Simulation summary

formula, symmetry, case, functional, surface electron affinity (EA) [eV]
LaCuO2, P63/mmc, "(10-10) surface, ending in CuO2 over 2 La, from the bulk band edges", HSE, 1.87